DFT results

LDA run on AuTi2 (space group I4/mcm) finished: DOS near EF (about ±0.2 eV) = 1.466 states/eV per atom
r²SCAN+SOC run on VTiGe (space group P4/nmm), sheared by +2.4% between the [001] and [110] axes finished: DOS near EF (about ±0.2 eV) = 0.530 states/eV per atom, strain energy = 2.511 meV atom⁻¹, stress in shear = 2.242 GPa
r2SCAN run on NiV5 (space group Cmmm) finished: DOS near EF (about ±0.2 eV) = 1.088 states/eV per atom
HSE06 run on YCu2Ga3 (space group P6/mmm) finished: DOS near EF (about ±0.2 eV) = 0.224 states/eV per atom